Computed values

At the DFT (r2SCAN) level, monoclinic Ag3Mg2PtO6 (space group C2/m, no. 12) shows an Ag RMS displacement per axis at 298 K of 0.092 Å, a Mg RMS displacement per axis at 298 K of 0.077 Å, a Pt RMS displacement per axis at 298 K of 0.059 Å and an O RMS displacement per axis at 298 K of 0.077 Å.
According to DFT (r2SCAN), rhombohedral YSc(BO3)2 (space group R-3, no. 148) has an Y RMS displacement per axis at 298 K of 0.074 Å, a Sc RMS displacement per axis at 298 K of 0.069 Å, a B RMS displacement per axis at 298 K of 0.073 Å and an O RMS displacement per axis at 298 K of 0.085 Å.